Formula	Space group	Case	Theory	Remark	Surface energy γ [J m⁻²]
(10-11) YBi3Se6 surface	R-3, rhombohedral	-	r²SCAN+rVV10	-	0.4
(100) CaRu2GeC surface	Cmcm, orthorhombic	CaRu2GeC termination above CaRu2GeC	DFT-r2SCAN	-	1.7
NaMg(SO4)F	C2/c	(130) surface, ending in 2 O over OF	DFT-r2SCAN	-	0.6
(321) A15 Nb3Ge surface	Pm-3n, cubic	-	DFT-r2SCAN	-	2.1
(110) Zn4V2O9 surface	P2_1, monoclinic	-	DFT-r2SCAN	-	0.6
MnFeCoPd	P4mm	(110) surface, 5.8 Å film	DFT-HSE06	doubtful: it includes the strain energy of another functional's geometry	1.3
(11-21) hexagonal VSi2 surface	-	-	DFT-r2SCAN	-	2.0
(100) full-Heusler Fe2VGa surface	-	a half layer of Fe termination above VGa	DFT-r2SCAN	-	2.5
(100) Hf2RuSi2 surface	P4/mbm, tetragonal	15.6 Å thick layer	MACE-MPA-0 (machine-learned potential)	-	2.2
(101) Sr2PO3N surface	Pnma, orthorhombic	2 O termination above Sr	DFT-r2SCAN	-	1.0
(101) scheelite HfGeO4 surface	-	4.4 Å thick layer	DFT-PBEsol	-	1.2
(112) Mn2RhPb surface	I-4m2, tetragonal	-	DFT-PBEsol	-	1.1
Sn4TeS3	Pm-3m	(100) surface	r²SCAN+rVV10	perhaps lowered by a distortion	0.2
(010) BaPt2InSn surface	P2_1/m, monoclinic	BaPt2InSn termination above BaPt2InSn	DFT-r2SCAN	-	0.8
(110) BaCa3Ge2 surface	Pmc2_1, orthorhombic	13.0 Å thick layer	SevenNet-l3i5 (machine-learned potential)	-	0.4
(11-20) Zn3BeB6O13 surface	R3m, rhombohedral	-	DFT-PBEsol	-	1.3
(10-13) Hf3MoAl2 surface	P-3m1, trigonal	-	DFT-r2SCAN	-	2.3
(001) NbNi2 surface	I4/mmm, tetragonal	7.8 Å thick layer	HSEsol	doubtful: it includes the strain energy of another functional's geometry	2.9
(101) Si2BAs surface	I-42d, tetragonal	-	r²SCAN+rVV10	may be polar	1.6
(100) Bi2Se3 surface	P2_1/m, monoclinic	Se termination above BiSe	r²SCAN+rVV10	-	0.2
BaIr2B2	I4/mmm	(001) surface, ending in half a plane of Ba over B	DFT-r2SCAN	-	0.9
(10-1) Li4MoO5 surface	P-1, triclinic	-	r²SCAN+U	-	0.7
(001) Zr3Si surface	P4_2/n, tetragonal	-	DFT-r2SCAN	-	1.8
Ca3PbTi4O12	Pm	(101) surface	r²SCAN+rVV10	-	1.4